* Bi2 Ge1 Mn1 S6 in R3: r2SCAN Vzz(Mn) 1.24 ×10²¹ V/m², Mn quadrupolar asymmetry parameter ηQ 0.25, absolute value of eQV_zz/h at the manganese nucleus 9.87 MHz, highest Mn NQR frequency 2.92 MHz, Vzz(Ge) 0.64 ×10²¹ V/m², Ge quadrupolar asymmetry parameter ηQ 0.48
* AcPtI in P-3m1: r2SCAN+rVV10 Vzz(Ac) -4.05 ×10²¹ V/m², Ac quadrupolar asymmetry parameter ηQ 0.00, Vzz(I) 0.94 ×10²¹ V/m², I quadrupolar asymmetry parameter ηQ 0.00, absolute value of eQV_zz/h at the iodine nucleus 15.6 MHz, highest I NQR frequency 4.67 MHz
* wurtzite indium antimonide in P6₃mc: r2SCAN+rVV10 Vzz(In) 0.46 ×10²¹ V/m², In quadrupolar asymmetry parameter ηQ 0.00, absolute value of eQV_zz/h at the indium nucleus 8.61 MHz, highest In NQR frequency 1.43 MHz, Vzz(Sb) 1.43 ×10²¹ V/m², Sb quadrupolar asymmetry parameter ηQ 0.00
* Ga2 Pt9 Ti1 in P4/mmm: r2SCAN Vzz(Ti) 0.32 ×10²¹ V/m², Ti quadrupolar asymmetry parameter ηQ 0.00, absolute value of eQV_zz/h at the titanium nucleus 1.89 MHz, highest Ti NQR frequency 0.405 MHz, Vzz(Ga) 0.45 ×10²¹ V/m², Ga quadrupolar asymmetry parameter ηQ 0.00
* Au1 Cs2 Cu1 H6 in I4/mmm: r2SCAN Vzz(Cs) -1.11 ×10²¹ V/m², Cs quadrupolar asymmetry parameter ηQ 0.00, absolute value of eQV_zz/h at the cesium nucleus 0.092 MHz, highest Cs NQR frequency 0.020 MHz, Vzz(Cu) -16.6 ×10²¹ V/m², Cu quadrupolar asymmetry parameter ηQ 0.00
* Ga2 Gd3 Hg1 Mg3 in P6̄2m: r2SCAN Vzz(Gd) -11.0 ×10²¹ V/m², Gd quadrupolar asymmetry parameter ηQ 0.90, absolute value of eQV_zz/h at the gadolinium nucleus 338 MHz, highest Gd NQR frequency 190 MHz, Vzz(Mg) 0.04 ×10²¹ V/m²
* I1 K2 O6 Sc1 in R3̄m: r2SCAN Vzz(Sc) 0.066 ×10²¹ V/m², Sc quadrupolar asymmetry parameter ηQ 0.00, absolute value of eQV_zz/h at the scandium nucleus 0.350 MHz, highest Sc NQR frequency 0.075 MHz
* C₂₂H₂₄N₄O₄Zn in P1̄: r2SCAN+rVV10 Vzz(Zn) -3.28 ×10²¹ V/m², Zn quadrupolar asymmetry parameter ηQ 0.56, absolute value of eQV_zz/h at the zinc nucleus 9.67 MHz, highest Zn NQR frequency 2.75 MHz
* Ba1 Cu1 P1 in P6̄m2: r2SCAN Vzz(Ba) -12.7 ×10²¹ V/m², Ba quadrupolar asymmetry parameter ηQ 0.00, absolute value of eQV_zz/h at the barium nucleus 72.2 MHz, highest Ba NQR frequency 36.1 MHz, Vzz(Cu) 13.4 ×10²¹ V/m², Cu quadrupolar asymmetry parameter ηQ 0.00
* Sr2MnTe3 in Pnma: r2SCAN+rVV10 Vzz(Mn) -0.67 ×10²¹ V/m², Mn quadrupolar asymmetry parameter ηQ 0.60, absolute value of eQV_zz/h at the manganese nucleus 5.36 MHz, highest Mn NQR frequency 1.51 MHz
* Nb5 Ru4 V1 in C2/m: r2SCAN Vzz(V) -0.85 ×10²¹ V/m², V quadrupolar asymmetry parameter ηQ 0.07, absolute value of eQV_zz/h at the vanadium nucleus 1.07 MHz, highest V NQR frequency 0.230 MHz
* Ag1 Cl4 Mg1 Tl1 in P2₁/m: r2SCAN+rVV10 Vzz(Tl) -5.51 ×10²¹ V/m², Tl quadrupolar asymmetry parameter ηQ 0.22, Vzz(Ag) -6.14 ×10²¹ V/m², Ag quadrupolar asymmetry parameter ηQ 0.74, Vzz(Mg) 0.88 ×10²¹ V/m², Mg quadrupolar asymmetry parameter ηQ 0.52
* Ni1 Ti1 Y1 in P4/nmm: r2SCAN Vzz(Y) -1.18 ×10²¹ V/m², Y quadrupolar asymmetry parameter ηQ 0.00, Vzz(Ti) 2.64 ×10²¹ V/m², Ti quadrupolar asymmetry parameter ηQ 0.00, absolute value of eQV_zz/h at the titanium nucleus 15.8 MHz, highest Ti NQR frequency 3.38 MHz
* In3 Rh1 Sc4 in P4/mmm: r2SCAN Vzz(Rh) 2.92 ×10²¹ V/m², Rh quadrupolar asymmetry parameter ηQ 0.00
* Eu1 H6 Mg1 Ru1 in F4̄3m: r2SCAN Vzz(Eu) 0.00 ×10²¹ V/m², Vzz(Mg) 0.00 ×10²¹ V/m², Vzz(Ru) 0.00 ×10²¹ V/m², Vzz(H) 0.85 ×10²¹ V/m², H quadrupolar asymmetry parameter ηQ 0.31, absolute value of eQV_zz/h at the hydrogen nucleus 0.059 MHz
* perovskite SrBiO₃: r2SCAN Vzz(Sr) -5.56 ×10²¹ V/m², Sr quadrupolar asymmetry parameter ηQ 0.32, absolute value of eQV_zz/h at the strontium nucleus 41.0 MHz, highest Sr NQR frequency 6.78 MHz